DFT results

Q: What does r²SCAN+rVV10 give for the BaMg₂Bi₂(0001) [P3̄m1]/CdSe(101̄0) [P6₃mc] interface?
A: The ideal work of separation is 0.68 J/m2, the shortest distance across the interface is 2.58 angstrom and the interface dipole potential step ΔV is -1.25 eV.

Task: estimate the r²SCAN+rVV10 result for the Re(0001) [P6₃/mmc]/Cu(111) [Fm3̄m] interface.
Answer: ideal work of separation 3.97 J/m2, shortest distance across the interface 2.48 angstrom and work function difference (Re minus Cu) -0.0530 eV

Q: What does r²SCAN+rVV10 give for the TiGe₂(010) [Fddd]/Hf₂S(0001) [P6₃/mmc] interface?
A: The ideal work of separation is 3.48 J/m2, the shortest distance across the interface is 2.61 angstrom and the work function difference (TiGe₂ minus Hf₂S) is 0.179 eV.

Q: What does r²SCAN+rVV10 give for CoAl(110) on 4H-structured SiC(101̄0) (remark: this method failed its lab check)?
A: The ideal work of separation is 2.97 J/m2, the work of adhesion (limited to the metal's work of cohesion) is 2.97 J/m2 and the wetting angle θ is 84 deg.

Task: estimate the r²SCAN+rVV10 result for Au(001) on TeO2(100) (paratellurite structure) (remark: this method failed a lab check: a work of adhesion's change between two substrates).
Answer: ideal work of separation 0.440 J/m2, work of adhesion (limited to the metal's work of cohesion) 0.441 J/m2 and wetting angle θ 133 deg

Q: What does r²SCAN+rVV10 give for the InNbO₄(110) [P2/c]/PbS(110) [Fm3̄m] interface?
A: The ideal work of separation is 0.62 J/m2, the shortest distance across the interface is 2.36 angstrom and the interface dipole potential step ΔV is 0.41 eV.

Task: estimate the r²SCAN+rVV10 result for RuAl(110) on LaAlO₃(101̄0) (remark: this method failed a lab check: a work of adhesion's change between two substrates).
Answer: ideal work of separation 1.25 J/m2, work of adhesion (limited to the metal's work of cohesion) 1.25 J/m2 and wetting angle θ 122 deg

Q: What does r²SCAN+rVV10 give for Pbcn Rh2O3(010) on Ia-3 Gd2O3(110)?
A: The ideal work of separation is 1.99 J/m2, the shortest distance across the interface is 2.08 angstrom and the interface dipole potential step ΔV is 2.12 eV.

Q: What does r²SCAN+rVV10 give for Sr(111) on Ta-ended Ta2N(10−11) (ε-Fe2N structure)?
A: The ideal work of separation is 2.34 J/m2, the work of adhesion (limited to the metal's work of cohesion) is 0.86 J/m2, the wetting angle θ is 0 deg and the separation between the metal and substrate slabs is 2.00 angstrom.

Task: estimate the r²SCAN+rVV10 result for P42/mnm TiO2(110) on F-43m InP(110).
Answer: ideal work of separation 0.420 J/m2, shortest distance across the interface 1.61 angstrom and interface dipole potential step ΔV 0.777 eV

Q: What does r²SCAN+rVV10 give for the TiO₂(100) [P4₂/mnm]/MgF₂(100) [P4₂/mnm] interface, fit 2?
A: The ideal work of separation is 2.04 J/m2, the shortest distance across the interface is 2.03 angstrom and the interface dipole potential step ΔV is -0.469 eV.

Q: What does r²SCAN+rVV10 give for the NbGe₂(101̄0) [P6₂22]/ZnCN₂(110) [I4̄2d] interface (remark: this method failed a lab check: work of separation)?
A: The ideal work of separation is 1.02 J/m2.

Task: estimate the r²SCAN+rVV10 result for the ZnS(101̄0) [P6₃mc] [4H polytype]/AlNbO₄(001) [C2/m] interface.
Answer: ideal work of separation 0.554 J/m2, shortest distance across the interface 2.05 angstrom and interface dipole potential step ΔV 0.655 eV

Task: estimate the r²SCAN+rVV10 result for Mg(0001) on Si-terminated Mo₃Si(110).
Answer: ideal work of separation 2.00 J/m2, work of adhesion (limited to the metal's work of cohesion) 1.33 J/m2, wetting angle θ 0 deg and separation between the metal and substrate slabs 1.81 angstrom

Q: What does r²SCAN+rVV10 give for the WSe₂(0001) [P6₃/mmc]/BeTe(110) [F4̄3m] interface?
A: The ideal work of separation is 0.22 J/m2, the shortest distance across the interface is 3.66 angstrom and the interface dipole potential step ΔV is 0.08 eV.

Task: estimate the r²SCAN+rVV10 result for the AgCd₂GaS₄(010) [Pmn2₁]/Ge(111) [Fd3̄m] interface.
Answer: ideal work of separation 1.19 J/m2, shortest distance across the interface 2.38 angstrom and interface dipole potential step ΔV 0.0557 eV

Q: What does r²SCAN+rVV10 give for the TmMg(110) [Pm3̄m]/BaNb₂O₆(010) [C222₁] interface (remark: this method failed a lab check: work of separation)?
A: The ideal work of separation is 2.33 J/m2.

Task: estimate the r²SCAN+rVV10 result for the AgAlSe₂(101) [I4̄2d]/InSe(0001) [P6₃/mmc] interface.
Answer: ideal work of separation 0.216 J/m2, shortest distance across the interface 2.87 angstrom and interface dipole potential step ΔV 0.302 eV

Q: What does r²SCAN+rVV10 give for the Mo₃Si(111) [Pm3̄n]/Ge₄As₂Te₇(0001) [R3̄m] interface (remark: this method failed a lab check: work of separation)?
A: The ideal work of separation is 2.73 J/m2.

Task: estimate the r²SCAN+rVV10 result for Im-3m Na(110) on P63/m PrBr3(10-10) (remark: this method failed a lab check: work of separation).
Answer: ideal work of separation 0.271 J/m2

Q: What does r²SCAN+rVV10 give for the HfO₂(010) [Pbca]/MgTiO₃(011̄2) [R3̄] interface?
A: The ideal work of separation is 2.83 J/m2, the shortest distance across the interface is 1.79 angstrom and the interface dipole potential step ΔV is 1.67 eV.

Q: What does r²SCAN+rVV10 give for Pm-3m ZrIr3(110) on F-43m Li2AgSb(110) (remark: this method failed a lab check: work of separation)?
A: The ideal work of separation is 2.89 J/m2.

Task: estimate the r²SCAN+rVV10 result for the MoSi₂(101) [I4/mmm]/GeO₂(110) [P4₂/mnm] interface, fit 3 (remark: this method failed a lab check: work of separation).
Answer: ideal work of separation 1.11 J/m2

Task: estimate the r²SCAN+rVV10 result for the BiOI(001) [P4/nmm]/MgIn₂S₄(100) [Fd3̄m] interface.
Answer: ideal work of separation 0.18 J/m2, shortest distance across the interface 3.47 angstrom and interface dipole potential step ΔV -0.28 eV

Task: estimate the r²SCAN+rVV10 result for the BeTe(110) [F4̄3m]/AlGaN₂(100) [Pmc2₁] [wurtzite (11-20)] interface.
Answer: ideal work of separation 0.947 J/m2, shortest distance across the interface 1.63 angstrom and interface dipole potential step ΔV 0.283 eV

Q: What does r²SCAN+rVV10 give for R-3m CaGa2As2(10-14) on Immm CsS(101)?
A: The ideal work of separation is 0.470 J/m2, the shortest distance across the interface is 2.44 angstrom and the interface dipole potential step ΔV is 3.06 eV.

Task: estimate the r²SCAN+rVV10 result for the ZnSiAs₂(110) [I4̄2d]/ZnAs(010) [Pbca] interface.
Answer: ideal work of separation 1.10 J/m2, shortest distance across the interface 2.32 angstrom and interface dipole potential step ΔV 0.157 eV

Q: What does r²SCAN+rVV10 give for the Na₂Te(110) [Fm3̄m]/Ba₂ZrS₄(001) [I4/mmm] interface?
A: The ideal work of separation is 0.59 J/m2, the shortest distance across the interface is 2.74 angstrom and the interface dipole potential step ΔV is 0.51 eV.

Task: estimate the r²SCAN+rVV10 result for the InGaP₂(100) [P4̄m2] [zincblende (110)]/CaCd₂Sb₂(0001) [P3̄m1] interface.
Answer: ideal work of separation 0.815 J/m2, shortest distance across the interface 2.50 angstrom and interface dipole potential step ΔV 0.564 eV

Task: estimate the r²SCAN+rVV10 result for the MgF₂(100) [P4₂/mnm]/BaSi₂O₅(100) [Pnma] interface.
Answer: ideal work of separation 0.32 J/m2, shortest distance across the interface 2.56 angstrom and interface dipole potential step ΔV 1.04 eV

Q: What does r²SCAN+rVV10 give for the LaH₂(110) [Fm3̄m]/Nb₅B₆(010) [Cmmm] interface?
A: The ideal work of separation is 2.25 J/m2, the shortest distance across the interface is 1.94 angstrom and the work function difference (LaH₂ minus Nb₅B₆) is -2.43 eV.

Task: estimate the r²SCAN+rVV10 result for the La(100) [Fm3̄m]/HoTe(100) [Fm3̄m] interface.
Answer: ideal work of separation 1.11 J/m2, shortest distance across the interface 3.30 angstrom and work function difference (La minus HoTe) -0.636 eV